DFT results

| crystal | space group | case | method | remark | result |
|---|---|---|---|---|---|
| ZrTiSe2Te2 | P-3m1 | - | rev-vdW-DF2 | - | formation energy -1.04 eV/atom |
| L10 AuCu | P4/mmm, No. 123 | +1.6% axial strain in the [110] direction | PBEsol | doubtful | mean Fermi velocity 9.319 10⁵ m/s |
| monoclinic C3In3Nb4Y2 | C2/c, No. 15 | - | r2SCAN | - | volume 17.6 Å³/atom |
| Sr2FeScAsO3 | P4/nmm | - | r2SCAN | - | electrons per atom (filled shells, As 4p) 4.4; band centre from the valence band top (filled shells, As 4p) -3.18 eV; electrons per atom (filled shells, O 2p) 5.2; band centre from the valence band top (filled shells, O 2p) -3.82 eV |
| monoclinic Li2NiO3 | C2/m, No. 12 | - | r²SCAN+U | - | gap slope with pressure 8.6 meV/GPa; calculated gap slope with log volume -1.13 eV; calculated least direct gap slope with log volume -1.38 eV; hydrostatic bulk modulus 132 GPa |
| tetragonal AsNdOZn | P4/nmm, No. 129 | (102) facet | r2SCAN | 4f levels left out | surface ionization energy 3.86 eV |
| HfCu2Ga3 | Cmmm | - | r2SCAN | - | electrons per atom (filled shells, Ga 4p) 2.3; band centre from the Fermi level (filled shells, Ga 4p) -3.89 eV |
| P-3m1 Ge2Sb2Te5(0001) on Fm-3m CaF2(111) | - | - | r²SCAN+rVV10 with HSE06 band edges | - | valence offset (film less substrate) 4.89 eV; conduction offset (film less substrate) -4.27 eV |
| trigonal BaILaO6 | P312, No. 149 | - | r2SCAN | - | calculated band gap 2.80 eV |
| hexagonal CSeY2 | P63/mmc, No. 194 | As_{C} center, 1 of 8 replaced | WC | - | calculated gap between filled and empty levels 0.000 eV |
| tetragonal F2O2Te | P4/mmm, No. 123 | - | HSE06+D3(BJ) | - | calculated smallest direct gap 3.692 eV |
| Ta3Mn8Al | P3m1 | - | r2SCAN | metallic, and in good metals electrons carry most of the heat | bulk over shear modulus 1.21; longitudinal sound speed 5.08 km/s; transverse sound speed 3.19 km/s; mean sound speed 3.51 km/s; Debye temperature 437 K; minimum lattice thermal conductivity 1.1 W/(m K) |